tetragonal CoMnSi2 in P4/mmm; r2SCAN + SOC; orbital moment per Mn atom (M ∥ c) 0.002 Bohr magnetons; orbital moment per Co atom (M ∥ c) 0.004 Bohr magnetons; orbital magnetic moment of manganese with spins along the a axis 0.004 Bohr magnetons
tetragonal V2ZnSe4 in I41/amd; r2SCAN + SOC; orbital moment per V atom (M ∥ c) -0.027 Bohr magnetons; orbital magnetic moment of vanadium with spins along the a axis -0.035 Bohr magnetons
tetragonal PdRhV2 in P4/mmm; r2SCAN + SOC; orbital moment per V atom (M ∥ c) -0.010 Bohr magnetons; orbital magnetic moment of vanadium with spins along the a axis -0.008 Bohr magnetons
tetragonal Au3Pd4Ni in I4/mmm; r2SCAN + SOC; orbital magnetic moment of palladium with spins along the a axis 0.013 Bohr magnetons